Computed values

We ran PBE on Al2CTe (space group R3m, #160) and found that its minimum optical phonon frequency ω_min at the Γ point (imaginary modes negative) is 110.1 cm⁻¹. We ran r2SCAN+rVV10 on TlPb2Se2F (space group P3m1, #156) and found that its calculated smallest direct band-gap energy Eg,dir is 0.74 eV. We ran r2SCAN+rVV10 on RbCdSb (space group P63/mmc) and found that its calculated Kane energy EP of the lowest direct interband transition is 10.80 eV. When K4IBr3 (space group Pm-3m) is calculated with PBEsol, the crystallographic density Dx is 2.896 g/cm³, the average nearest-neighbor distance is 3.347 Å, the lattice constant a is 6.693 Å, the average distance d_avg from I to the 6 nearest atoms is 3.347 Å and the average distance d_avg from Br to the 6 nearest atoms is 3.347 Å. When the (110) face of Pb2SSe (space group P4/mmm, #123) (slab thickness = 12.0 Å) is calculated with SCAN (remark: doubtful: it includes the strain energy of another functional's geometry), the surface formation energy is 0.2 J/m^2. We ran r2SCAN+rVV10 on Ga2SnGe2Te3 (space group R3m, #160) and found that its crystallographic density Dx is 5.47 g/cm³, its E_hull (compound itself excluded from the hull) is 29 meV/atom and its cohesive energy of the solid is 3.40 eV atom⁻¹. When rock-salt HfC (space group Fm-3m) (+1.5% uniaxial strain along [001]) is calculated with PET-OMAD-S (machine-learned potential), the minimum optical phonon frequency ω_min at the Γ point (imaginary modes negative) is 348.5 cm⁻¹. We ran r2SCAN+rVV10 on C-type AlP3O9 (space group Cc, #9) and found that its total magnetic moment per atom is 0.0 Bohr magnetons per atom. When CaPtH5 (space group Immm, #71) is calculated with r2SCAN, the total magnetic moment per atom is 0.0 Bohr magnetons per atom. When B2 ScCd (space group Pm-3m) is calculated with PBEsol, the density of states within about 0.2 eV of the Fermi energy is 1.053 states/eV per atom, the average Fermi velocity is 3.315 10⁵ m/s, the GH is 36.10 GPa, the polycrystalline Young's modulus (Hill) is 93.50 GPa, the elastic stiffness c11 is 96.41 GPa and the elastic stiffness c12 is 65.77 GPa. We ran r2SCAN+D4 on GeBr2 (space group R-3m, #166) and found that its closest approach in energy of the top valence band to the next lower band around the VBM is 1.23 eV, its effective hole mass mh* along the direction of smallest mass is 1.35 m₀, its largest principal effective mass of holes is 1.41 m₀, its energy separation between the highest and second-highest valence bands at the VBM k-point is 1.49 eV and its average in-plane electron effective mass is 0.30 m₀. We ran HSE06 on ScTeCl (space group Cmcm, #63) and found that its calculated energy band gap is 1.0 eV. When YbSnAs (space group P4/nmm) is calculated with PBEsol, the crystallographic density Dx is 8.14 g/cm³ and the density of states at the Fermi energy is 0.65 per eV per atom. We ran r2SCAN on ZrTiF6 (space group Fm-3m, #225) and found that its largest atom-resolved magnetic moment is 1.27 μB, its net magnetization is 0.00 T and its energy change from FM to the most stable non-FM ordering is -18.5 meV per magnetic atom. We ran r2SCAN+rVV10 on NaN3 (space group P63/mmc) and found that its crystallographic density Dx is 1.95 g/cm³ and its E_hull (compound itself excluded from the hull) is -18 meV/atom. When NaN3 (hexagonal, R-3m) is measured, the density is 1.846 g/cm³ (293 K). When La2I3 (space group R-3m, #166) is calculated with PBE, the crystallographic density Dx is 5.35 g/cm³, the E_hull (compound itself excluded from the hull) is 65 meV/atom, the cohesive energy of the solid is 3.71 eV atom⁻¹ and the density of states at the Fermi energy is 0.46 per eV per atom. We ran r2SCAN on PbHgF4 (space group I41/amd, #141) and found that its electronic part of the relative permittivity (εel) is 3.40. When LiSCN (space group Pmn21) is calculated with HSE06, the calculated smallest direct band-gap energy Eg,dir is 4.65 eV. When BeHgS2 (space group R3m, #160) (+2.4% strain applied along the [0001] axis) is calculated with PBEsol, the directionally averaged hole effective mass (harmonic mean) is 0.276 m₀, the GH is 30.39 GPa, the polycrystalline Young's modulus (Hill) is 79.21 GPa, the elastic stiffness c11 is 95.52 GPa and the elastic stiffness c12 is 39.65 GPa. We ran PBEsol on hexagonal TaB2 (pressure: 2 GPa) and found that its ab-plane electron-phonon resistivity at 300 K is 9.187 micro-ohm cm, its c-axis electron-phonon resistivity at 300 K is 9.076 micro-ohm cm, its e-ph coupling constant is 0.844 and its electron mean free path at 300 K is 6.845 nm. Experiment gives TaB2 (P6/mmm) at ambient pressure a resistivity of 37.4 μΩ cm (293 K) and a resistivity of 14 μΩ cm. We ran r2SCAN on TiAl7B4 (space group P-3m1) and found that its volume per atom is 13 Å3/atom. When Zr2RuC (space group P63/mmc, #194) is calculated with PBEsol, the minimum optical phonon frequency ω_min at the Γ point (imaginary modes negative) is 54.68 cm⁻¹, the ab-plane electron-phonon resistivity at 300 K is 77.97 micro-ohm cm, the c-axis electron-phonon resistivity at 300 K is 45.96 micro-ohm cm, the e-ph coupling constant is 1.359 and the electron mean free path at 300 K is 2.089 nm. We ran PBEsol on NbNi5Te2 (space group I4/mmm) (compare: mixture) and found that its DFT energy gap at the PBEsol level is 0.00 eV. We ran LDA on SrAl2 (space group Fd-3m, #227) (at the lattice parameters of SrRh2) and found that its density of states within about 0.2 eV of the Fermi energy is 0.458 states/eV per atom.